crystal	symmetry	case	functional	remark	result
Ta(110) on CaZrO3(001) (orthorhombic perovskite structure)	-	-	r²SCAN+rVV10	this method failed a lab check: a work of adhesion's change between two substrates	work of separation 2.25 J/m²; work of adhesion (at most twice the metal's surface energy) 2.25 J/m²; contact angle 102 degrees
Fe₈Nb₃Sc	R3m	-	r2SCAN	-	field gradient Vzz (Sc) 0.22 ×10²¹ V/m²; field gradient's asymmetry (Sc) 0.00; quadrupole coupling size (Sc) 1.15 MHz; highest NQR line (Sc) 0.247 MHz
wolframite-type MoMnO₄	-	-	AM05	not the ground state	net magnetic moment 0.83 μB/atom
GaMnCaSrO₅	C2	-	r²SCAN+U shifted to the HSE06 gap	-	refractive index at long wavelengths 1.94; electronic permittivity 3.75; refractive index at 589 nm 1.99; birefringence at long wavelengths 0.105; birefringence at 589 nm 0.136; Abbe number 22
orthorhombic Sr₂SnS₄(100)/tetragonal manganese dioxide (100) junction	-	-	r²SCAN+rVV10 with HSE06 band edges	-	valence offset (film less substrate) 0.627 eV; conduction offset (film less substrate) 2.44 eV
Pt₂TiMg	P4/mmm	-	r2SCAN	-	interband ε2 (3 eV) 13; interband ε2 (5 eV) 10
MgMnF5	P-1	-	r²SCAN+U and HSE06	-	highest polar longitudinal frequency 760 cm-1
Ca2Sr2IrO6	R-3c	random alloy	r2SCAN	-	mean nearest neighbour distances (Ca–O) 2.52 Å; mean nearest neighbour distances (Sr–O) 2.58 Å
amorphous Al64Si36 oxynitride with 9% N	-	-	HSE06	a learned potential made the glass	calculated gap with tail states 4.880 eV
CrLiFr₂Cl₆	P3̄m1	-	r²SCAN+U+rVV10	-	Curie Weiss temperature -4.6 K
K2ZrO3	Pnma	-	r2SCAN	-	field gradient Vzz (K) 1.50 ×10²¹ V/m²; field gradient's asymmetry (K) 0.43; quadrupole coupling size (K) 2.19 MHz; highest NQR line (K) 1.13 MHz; field gradient Vzz (Zr) 7.82 ×10²¹ V/m²; field gradient's asymmetry (Zr) 0.92
C₂₁H₁₉P	P1	-	r²SCAN+rVV10	-	gap slope with pressure -117 meV/GPa; calculated gap slope with log volume 1.32 eV; calculated least direct gap slope with log volume 0.99 eV; hydrostatic bulk modulus 11.3 GPa